Computed values

PBEsol gives Li2IrO3 in C2/m a volume of the unit cell (Z = 4) of 305.4 Å³.
MACE-MPA-0 (machine-learned potential) predicts that MnRh3Al4 in P4/mmm has a volume of the unit cell of 106.9 Å³, a number of formula units Z of 1 and a volume per atom of 13.37 Å³.
r2SCAN gives LaLiBi2 in P4/nmm a volume of the unit cell (8 atoms) of 230.2 Å³ and a volume per atom of 28.78 Å³.
MACE-MPA-0 (machine-learned potential) predicts that FeRhPt4 in Amm2 has a volume of the unit cell of 179.4 Å³ and a number of atoms in the cell of 12.
LDA gives PbTiO2S in P4/mmm a volume of the unit cell (Z = 1) of 73.53 Å³.
r²SCAN+rVV10 gives LiOsWO6 in P42nm a volume of the unit cell (18 atoms) of 193.3 Å³.
PBE predicts that Ge-IV has a volume of the unit cell of 351.1 Å³ and a number of atoms in the cell of 16.
r²SCAN+SOC predicts that YIrAl4Si2 in P4/mmm has a volume of the unit cell (8 atoms) of 141.3 Å³.
r2SCAN gives SrCu2GeS3Se in P1 a volume of the unit cell of 175.4 Å³ and a number of formula units Z of 1.
r2SCAN gives (NH4)3Ga2(PO4)3 in C2/c a volume of the unit cell of 1160 Å³, a number of atoms in the cell of 128 and a volume per atom of 9.060 Å³.
r²SCAN+rVV10 predicts that Gd2TiO5 in Pnma has a volume of the unit cell of 440.6 Å³ and a number of atoms in the cell of 32.
r2SCAN predicts that Zr2TaC3 in I4/mmm has a volume of the unit cell (Z = 2) of 148.1 Å³.
r2SCAN gives V4PtB4 in Immm a volume of the unit cell (Z = 2) of 175.3 Å³.
r²SCAN+rVV10 gives MgAlSb in Cm a volume of the unit cell (Z = 50) of 3704 Å³.
PBEsol predicts that ordered SnS0.5Se0.5 in R-3m has a volume of the unit cell (hexagonal axes) of 299.7 Å³ and a number of atoms in the cell of 12.
r2SCAN gives B3PS3 in C2221 a volume of the unit cell of 373.8 Å³ and a number of atoms in the cell of 28.
PET-MAD-S 1.6 (machine-learned potential) gives La3IrPt2 in C2/m a volume of the unit cell (Z = 4) of 620.3 Å³ and a volume per atom of 25.85 Å³.
r2SCAN predicts that Ba2Ag2WTe5 in P-1 has a volume of the unit cell (40 atoms) of 1345 Å³ and a volume per atom of 33.63 Å³.
HSE06+D3 predicts that ScSbTe3 in R3m has a volume of the unit cell (hexagonal axes, Z = 3) of 434.1 Å³.
TM predicts that TaPt3 in Pm-3m has a volume of the unit cell (Z = 1) of 61.91 Å³.
r2SCAN gives Cu3Cr4Te8 in Imm2 a volume of the unit cell (Z = 2) of 729.3 Å³.
revTPSS gives Fe4GaAl3 in P2/m a volume of the unit cell (8 atoms) of 93.52 Å³.
MACE-MPA-0 (machine-learned potential) gives PdNiGe in P63/mmc a volume of the unit cell of 83.00 Å³ and a number of formula units Z of 2.
PET-OMat-S (machine-learned potential) gives Ti2HfZn in I4/mmm a volume of the unit cell (Z = 2) of 140.7 Å³.